Computed values

Within HSE06 hybrid DFT, geikielite (MgTiO3) in R-3 is found to have a cell volume (hexagonal axes, 30 atoms) of 305.4 Å³.
Within MACE-MPA-0 (machine-learned potential), MnOs4Co2Pd in I4/mmm is found to have a volume of the conventional unit cell of 216.0 Å³ and a number of formula units Z of 2.